α-MoGe$_2$ (001) on bcc W (110) was studied in r2SCAN+rVV10, where its work of separation equals 4.33 J/m^2, its minimum interfacial distance equals 2.45 Å and its contact potential equals -0.743 eV.

Ba2CaTe3 (P-3m1) was studied in N12, where its min. optical phonon freq. at Γ (imag. as negative) equals 53.12 cm^-1, its orientationally averaged electronic relative permittivity ε$_r$,∞ equals 6.442 and its directionally averaged long-wavelength refractive index equals 2.538.

Within r2SCAN, Fe$_4$Ni$_3$ (P-1) is found to have a mean atomic volume of 11.3 Å³/atom.

Within r2SCAN, NbNi4Cu (F-43m) is found to have a Nb 4d projected DOS at the Fermi level (states/eV per Nb atom) of 0.41, a Ni 3d projected DOS at the Fermi level (states/eV per Ni atom) of 0.53 and a Cu 3d projected DOS at the Fermi level (states/eV per Cu atom) of 0.055.

Within r2SCAN with HSE06 band edges, a Ni substitutional on Mg ($\mathrm{Ni_{Mg}}$) in Mg$_3$V$_2$O$_8$ (R-3m) is found to have a zero-phonon line energy E$_{ZPL}$ for capture of an electron by the defect with charge +1 of 3.66 eV, a reorganisation energy λ for electron capture by a centre of charge +1 of 0.92 eV, an average phonon energy for electron capture in charge state +1 of 79 meV, a Huang–Rhys factor (lower bound) for electron capture in the +1 charge state of 11.7 and a vertical emission energy for radiative electron capture by the +1 state of 2.74 eV.

Within r2SCAN+rVV10, MnTeS$_2$ (P2/m) is found to have a stiffness coefficient c$_{44}$ of 4.4 GPa, a stiffness coefficient c$_{55}$ of 9.6 GPa, a stiffness coefficient c$_{66}$ of 34.4 GPa, a stiffness coefficient c$_{15}$ of 8.5 GPa, a stiffness coefficient c$_{25}$ of -1.9 GPa and a stiffness coefficient c$_{35}$ of 1.3 GPa.

Ca$_2$Ni$_3$Ge$_2$ (Pmma) was studied in r2SCAN, where its formation energy equals -0.52 eV/atom.

Within r2SCAN, VFe$_{14}$Si (Cmmm) is found to have a ρλ along the worst axis of 15.0 ×10⁻¹⁶ Ω m² and a current spin polarisation P of 46 %.

Within r2SCAN, Gd$_2$VO$_4$(PO$_4$) (I-4m2) is found to have a m* of holes parallel to the (001) plane of 4.8 mₑ and a hole eff. mass (c direction) of 9.7 mₑ.

Y3SeS2 (P-3m1) was studied in r2SCAN, where its shear modulus μ equals 43.6 GPa, its Young's modulus equals 113 GPa, its Poisson's coefficient ν equals 0.30, its density equals 5.15 g/cm^3, its incompressibility K equals 93.6 GPa and its universal elastic anisotropy index equals 3.1.

Within r2SCAN with HSE06 band edges, a Li substitutional on Ca ($\mathrm{Li_{Ca}}$) in SrCa$_5$S$_6$ (C2/m) (Wyckoff site 4g, x = 0, y = 0.33, z = 0) is found to have a zero-phonon line energy E$_{ZPL}$ for capture of an electron by the defect with charge 0 of 2.96 eV, a reorganisation energy λ for electron capture by a centre of charge 0 of 0.51 eV, an average phonon energy for electron capture in charge state 0 of 31 meV, a Huang–Rhys factor (lower bound) for electron capture in the 0 charge state of 16.5, a classical CC-diagram barrier to nonradiative electron trapping by a defect of charge 0 of 2.95 eV and a vertical emission energy for radiative electron capture by the 0 state of 2.45 eV.

Within r2SCAN, Pt2Cu3Ga8 (Cmmm) is found to have a Drude plasma frequency of 6.17 eV, a root mean square (RMS) electron velocity on the Fermi surface of 8.87 ×10⁵ m/s, a λ × ρ$_0$ of 12.2 ×10⁻¹⁶ Ω m², a plasma frequency along the direction where it is lowest of 5.47 eV, an ω$_p$,max of 6.80 eV and a ρλ along the most favorable axis of 10.2 ×10⁻¹⁶ Ω m².

Within HSE06, kurnakovite (MgB$_3$O$_3$(OH)$_5$·5H$_2$O) is found to have a theoretical E$_g$ (direct) of 7.24 eV.

Al$_2$SbAs (P-4m2) was studied in r2SCAN, where its average total dielectric constant (electronic + ionic) equals 11.0, its average polar optical phonon energy ħω_po equals 45 meV and its average phonon energy ⟨ħω⟩ equals 27 meV.

As measured, unstrained AlN (wurtzite, P63mc) has a thermal conductivity of 260 W/(m K) and a thermal conductivity of 180 W/(m K) (ceramic). Within r2SCAN, zinc-blende AlN (ε_[111] = +1.5%, uniaxial) is found to have a min. optical phonon freq. at Γ (imag. as negative) of 647.7 cm^-1, a lattice thermal conductivity (κ$_{xx}$ + κ$_{yy}$ + κ$_{zz}$)/3 at 300 K of 286.5 W m⁻¹ K⁻¹, a κ$_L$ (⊥ c, 300 K) of 290.1 W m⁻¹ K⁻¹, a lattice thermal conductivity in the c direction at 300 K of 279.2 W m⁻¹ K⁻¹ and a mean κ$_{lat}$ of the monoisotopic crystal at T = 300 K of 286.9 W m⁻¹ K⁻¹.

Within r2SCAN+rVV10, RbMg$_4$Bi$_2$Sb (P4/mmm) is found to have a V$_{zz}$ at the Sb nucleus of 0.107 ×10²¹ V/m², an asymmetry parameter of the electric field gradient at Sb of 0.00, a magnitude of the Sb quadrupole coupling constant of 1.40 MHz and a highest Sb NQR frequency of 0.420 MHz.

CdSnSb$_2$ (Pmn2$_1$) was studied in LDA, where its density of states N(E) averaged over approximately E$_F$ ± 0.4 eV equals 0.167 states/eV per atom.

Within r2SCAN, the Ca$_{10}$(CO$_3$)(PO$_4$)$_6$ (1 0 1) surface (P1) is found to have a γ$_{surf}$ of 0.88 J/m^2.

Within r2SCAN+U, under hydrostatic pressure, Tb2NiMnO6 (P21/c) is found to have a hydrostatic bulk modulus of 196 GPa.

Within HSE06, ScIn$_3$AlN$_5$ (Imm2) is found to have a unit cell dimension a of 3.429 Å, a length of lattice vector b of 3.430 Å, a c-axis length of 23.99 Å, a density of 5.724 g/cm^3, a mean nearest-neighbour distance of 2.074 Å and a minimum first-shell coordination distance d$_{min}$ of N of 1.947 Å.

Within r2SCAN, SmSnF$_7$ (P2$_1$/c) (300 K) is found to have a phonon thermal conductivity along the a axis of 2.1 W m⁻¹ K⁻¹, a κ$_{lat}$ (b axis) of 2.2 W m⁻¹ K⁻¹ and a κ$_{ph}$ ∥ c of 2.3 W m⁻¹ K⁻¹.

Rb$_2$LiBaCl$_5$ (Cmc2$_1$) was studied in r2SCAN+rVV10, where its formation energy equals -2.49 eV/atom.

Within r2SCAN+rVV10 with HSE06 band edges, the orthorhombic Rb$_2$ZnCl$_4$ (011)/hexagonal MgTe (10-10) heterointerface, lattice match 2 is found to have an E$_v$(Rb$_2$ZnCl$_4$) - E$_v$(MgTe) of -2.91 eV and an E$_c$(Rb$_2$ZnCl$_4$) - E$_c$(MgTe) of -0.0619 eV.

F-43m BeSe(100) on F-43m GaAs(100) was studied in r2SCAN+rVV10, where its minimum interfacial distance equals 2.17 Å.

Within r2SCAN+rVV10, I4/m Hf5Te4(110) on R-3m KLaO2(10-14) is found to have a minimum interfacial distance of 2.08 Å and an interfacial dipole shift of 3.46 eV.

A Ta vacancy ($\mathrm{V_{Ta}}$) in Aurivillius-phase SrBi$_2$Ta$_2$O$_9$ (Cmc2$_1$) (at the chemical potential limit most favorable to the defect) was studied in r2SCAN with HSE06 band edges, where its defect formation energy at the valence band maximum (q = +1) equals 5.41 eV, its defect formation energy at the valence band maximum (q = 0) equals 6.21 eV, its defect formation energy at the valence band maximum (q = -1) equals 7.57 eV, its defect formation energy at the valence band maximum (q = -2) equals 9.13 eV and its defect formation energy at the valence band maximum (q = -5) equals 14.52 eV.

Within HSE06, Sr$_2$ClF$_3$ (P-3m1) is found to have a theoretical E$_g$ (direct) of 7.57 eV and a theoretical band gap including spin-orbit coupling of 7.55 eV.

the rhombohedral SbI$_3$ (0001)/rhombohedral GeSb$_2$Te$_4$ (0001) heterointerface was studied in r2SCAN+rVV10 with HSE06 band edges, where its E$_v$(SbI$_3$) - E$_v$(GeSb$_2$Te$_4$) equals -1.66 eV.

AuSbS2 (R-3m) was studied in r2SCAN+rVV10, where its electron effective mass in the ab plane equals 0.20 mₑ and its electron effective mass along c equals 1.9 mₑ.

Within r2SCAN+rVV10, CuHfTaTe$_5$ (C2/m) is found to have a mean atomic volume of 28.8 Å³/atom.

Ag2O3 (Fdd2) (-1.5% uniaxial strain along [001]) was studied in vdW-DF2, where its theoretical lowest direct bandgap equals 0.228 eV.

Within r2SCAN, GdRu2SiP (I4mm) is found to have a V$_{zz}$ at the Gd nucleus of -14.0 ×10²¹ V/m², an asymmetry parameter of the electric field gradient at Gd of 0.01, a magnitude of the Gd quadrupole coupling constant of 429 MHz, a highest Gd NQR frequency of 215 MHz, a V$_{zz}$ at the Ru nucleus of 2.64 ×10²¹ V/m² and an asymmetry parameter of the electric field gradient at Ru of 0.48.